Ti2WIn (P4/mmm, #123)
functional: optB88-vdW
unit cell volume: 69.90 Å³
number of atoms in the cell: 4